Computed values

Calculations on C10H18O4Pb (space group #2) with r²SCAN+rVV10 yield a mean Bader charge (Pb) of 1.51 e, a mean Bader charge (H) of 0.01 e, a mean Bader charge (C) of 0.34 e and a mean Bader charge (O) of -1.27 e. Calculations on antifluorite dipotassium hexachloroplatinate with r²SCAN+rVV10 yield a mean Bader charge (K) of 0.88 e, a mean Bader charge (Pt) of 1.06 e and a mean Bader charge (Cl) of -0.47 e. Calculations on perovskite cadmium hafnate with DFT-r2SCAN yield a mean Bader charge (Cd) of 1.32 e, a mean Bader charge (Hf) of 2.73 e and a mean Bader charge (O) of -1.35 e. Calculations on V3C2 (space group #63) with DFT-r2SCAN yield a mean Bader charge (V) of 1.20 e and a mean Bader charge (C) of -1.80 e. Calculations on C16H14N4OS (space group P-1) with r²SCAN+rVV10 yield a mean Bader charge (C) of 0.12 e, a mean Bader charge (H) of 0.06 e, a mean Bader charge (O) of -1.19 e, a mean Bader charge (N) of -0.43 e and a mean Bader charge (S) of 0.20 e. With DFT-r2SCAN, we obtain for NiCuAs2 (space group P-3m1) a mean Bader charge (Ni) of 0.07 e, a mean Bader charge (Cu) of 0.29 e and a mean Bader charge (As) of -0.18 e. With DFT-r2SCAN, we obtain for Fe2Pt8Ga (space group #12) a mean Bader charge (Fe) of 0.97 e, a mean Bader charge (Pt) of -0.36 e and a mean Bader charge (Ga) of 0.94 e. Calculations on C2H5Cl5GaP5 (space group P21/c) with r²SCAN+rVV10 yield a mean Bader charge (Ga) of 1.64 e, a mean Bader charge (C) of -0.33 e, a mean Bader charge (P) of 0.35 e, a mean Bader charge (H) of 0.07 e and a mean Bader charge (Cl) of -0.61 e. With r²SCAN+U, we obtain for Ca2U2O7 (space group P-1) a mean Bader charge (Ca) of 1.63 e, a mean Bader charge (U) of 2.80 e and a mean Bader charge (O) of -1.27 e. With DFT-r2SCAN, we obtain for Ti5MoIr6 (space group #71) a mean Bader charge (Ti) of 1.55 e, a mean Bader charge (Mo) of 0.50 e and a mean Bader charge (Ir) of -1.37 e. With r²SCAN+U+rVV10, we obtain for Tl2VBr4 (space group #55) a mean Bader charge (Tl) of 0.67 e, a mean Bader charge (V) of 1.36 e and a mean Bader charge (Br) of -0.67 e. With DFT-r2SCAN, we obtain for YHfNi2As2 (space group #194) a mean Bader charge (Y) of 1.74 e, a mean Bader charge (Hf) of 1.77 e, a mean Bader charge (Ni) of -0.59 e and a mean Bader charge (As) of -1.16 e. Calculations on V4Co2Si5 (space group #72) with DFT-r2SCAN yield a mean Bader charge (V) of 0.88 e, a mean Bader charge (Co) of -0.45 e and a mean Bader charge (Si) of -0.53 e. Calculations on Mn2Rh9Ir (space group #123) with DFT-r2SCAN yield a mean Bader charge (Mn) of 0.90 e, a mean Bader charge (Rh) of -0.19 e and a mean Bader charge (Ir) of -0.13 e. Calculations on LaFeSn2 (space group #2) with DFT-r2SCAN yield a mean Bader charge (La) of 1.47 e, a mean Bader charge (Fe) of -0.16 e and a mean Bader charge (Sn) of -0.65 e. With r²SCAN+rVV10, we obtain for Pd2AuF11 (space group #72) a mean Bader charge (Pd) of 1.90 e, a mean Bader charge (Au) of 1.58 e and a mean Bader charge (F) of -0.49 e.